First-principles data

Calculations on Ba₃ZrO₅ (space group #123) with DFT-r2SCAN yield a conventional cell volume of 163.5 Å³, a number of atoms in the cell of 9 and a volume per atom of 18.17 Å³.
Calculations on Li₂ClBr (space group #166) with PET-OMAD-S (machine-learned potential) yield a conventional cell volume (hexagonal axes, 12 atoms) of 216.2 Å³ and a volume per atom of 18.01 Å³.